Simulation summary

| formula | space group | theory | result |
|---|---|---|---|
| double perovskite Ca2CrReO6 | - | r2SCAN+U | C46 0.8 GPa |
| Y8NiGa2 | C2/m | r²SCAN | C44 41.1 GPa; C55 15.7 GPa; C66 41.1 GPa; C15 4.1 GPa; C25 0.1 GPa; C35 -10.8 GPa |
| Y3CoAl3 | C2/m | r²SCAN | C44 68.3 GPa; C55 51.8 GPa; C66 28.3 GPa; C15 -4.7 GPa; C25 8.3 GPa; C35 -4.1 GPa |
| MnFeV4O12 | C2 | r2SCAN+U | C46 1.0 GPa |
| C9H9ClCuN5 | P-1 | r2SCAN+rVV10 | C24 -19.7 GPa; C25 6.0 GPa; C26 -3.6 GPa; C34 -38.7 GPa; C35 8.3 GPa; C36 -5.1 GPa |
| YNbB3 | P2_1/m | r²SCAN | C11 356 GPa; C12 54.1 GPa; C13 99.0 GPa; C22 468 GPa; C23 82.5 GPa; C33 355 GPa |
| SrCr2O4 | Pmmn | r2SCAN+U | C44 48.7 GPa; C55 91.6 GPa; C66 26.2 GPa |
| Sc3IrGa2Al3 | P-62m | r²SCAN | C11 196 GPa; C12 52.4 GPa; C13 72.1 GPa; C33 209 GPa; C44 96.5 GPa |
| Rb3(O2)2F | Immm | r²SCAN | C11 37.6 GPa; C12 26.1 GPa; C13 7.9 GPa; C22 47.0 GPa; C23 8.8 GPa; C33 47.8 GPa |
| Ca6Ag3Sn5 | Cm | r²SCAN | C46 -0.3 GPa |
| Ag4ZrSe4 | I-42m | r2SCAN+rVV10 and r2SCAN | C11 76.2 GPa; C12 39.6 GPa; C13 42.1 GPa; C33 55.6 GPa; C44 6.4 GPa; C66 23.6 GPa |
| C8H12CdCl2N6O6 | P-1 | r2SCAN+rVV10 | C11 26.9 GPa; C12 12.5 GPa; C13 14.1 GPa; C22 28.0 GPa; C23 16.9 GPa; C33 37.1 GPa |
| C2H8Cl2MnN4O2 | Iba2 | r2SCAN+rVV10 and HSE06 | C11 36.0 GPa; C12 27.4 GPa; C13 8.8 GPa; C22 49.9 GPa; C23 8.2 GPa; C33 31.9 GPa |
| SrAgGe2O6 | C2/c | r²SCAN | C44 31.0 GPa; C55 33.5 GPa; C66 21.9 GPa; C15 14.8 GPa; C25 -4.2 GPa; C35 9.6 GPa |
| C2H3Cl3 | Pnma | r2SCAN+rVV10 | C44 7.1 GPa; C55 3.3 GPa; C66 6.6 GPa |
| C9H12O3S | P2_1 | r2SCAN+rVV10 | C46 -2.8 GPa |
| Ba6Bi2SbP | P21/c | r2SCAN+rVV10 | C44 11.8 GPa; C55 7.5 GPa; C66 13.5 GPa; C15 -0.4 GPa; C25 -1.5 GPa; C35 1.6 GPa |
| InGa7O12 | P-1 | r²SCAN | C24 27.3 GPa; C25 2.6 GPa; C26 12.3 GPa; C34 3.5 GPa; C35 -8.8 GPa; C36 -14.3 GPa |
| Ag2ZnIn | P4/mmm | r²SCAN | C11 94.9 GPa; C12 87.2 GPa; C13 67.9 GPa; C33 99.3 GPa; C44 29.0 GPa; C66 41.6 GPa |
| YMgSi3 | Cmcm | r²SCAN | C44 11.4 GPa; C55 56.1 GPa; C66 21.2 GPa |
| Ru(Se2O5)(SeO4) | Cc | r²SCAN | C44 33.5 GPa; C55 36.0 GPa; C66 17.8 GPa; C15 1.2 GPa; C25 -7.5 GPa; C35 -0.8 GPa |
| Ca4Ir7Sb6 | Im-3m | r²SCAN | C11 223 GPa; C12 85.0 GPa; C44 82.7 GPa |
| Sb4O7 | P-1 | r²SCAN | C11 103 GPa; C12 20.3 GPa; C13 30.4 GPa; C22 96.8 GPa; C23 34.2 GPa; C33 147 GPa |
| C16H8O10V2 | I4_122 | r2SCAN+rVV10 and HSE06 | C11 45.6 GPa; C12 43.9 GPa; C13 22.1 GPa; C33 116 GPa; C44 23.0 GPa; C66 6.5 GPa |